DFT results

Mg4I3Br5 (Cm, monoclinic)
functional: PET-OMAD-S+D3(BJ) (machine-learned potential)
cell volume V: 657.0 Å³
number of atoms in the cell: 24

HfTiIr6 (Fm-3m, cubic)
functional: DFT-r2SCAN
cell volume V: 475.2 Å³
number of formula units Z: 4
volume per atom: 14.85 Å³

In4SnTe7 (Pmn21)
functional: r2SCAN+rVV10
cell volume V: 905.0 Å³
number of atoms in the cell: 24

Cr (Im-3m, cubic)
functional: DFT (LDA)
cell volume V: 21.68 Å³
number of atoms in the cell: 2
volume per atom: 10.84 Å³

FeZrCl6 (P-31c, trigonal)
functional: r2SCAN+rVV10
cell volume V: 392.3 Å³
number of atoms in the cell: 16
volume per atom: 24.52 Å³

Na2MnGeO4 (Pc, monoclinic)
functional: DFT-r2SCAN
cell volume V: 220.8 Å³
number of atoms in the cell: 16

MgHf2CoNi2Sb3 (I-4m2)
functional: DFT-r2SCAN
cell volume V (Z = 2): 332.1 Å³
volume per atom: 18.45 Å³

Hf2ZrGe3Sb2Te (Pnma, orthorhombic)
functional: r2SCAN+rVV10
cell volume V (36 atoms): 755.6 Å³

W2Ti2Ge3Si5 (P4mm, tetragonal)
functional: HSEsol
cell volume V: 167.6 Å³
number of formula units Z: 1

Ba2SrIn2P4 (C2/m, monoclinic)
functional: DFT-r2SCAN
cell volume V (Z = 2): 510.5 Å³

Y3BiS4Se2 (Pm, monoclinic)
functional: HSE06+D3(BJ)
cell volume V: 253.1 Å³
number of formula units Z: 1
volume per atom: 25.31 Å³

ZnCdO2 (P-6m2, hexagonal)
functional: OFR2
cell volume V: 54.28 Å³
number of atoms in the cell: 4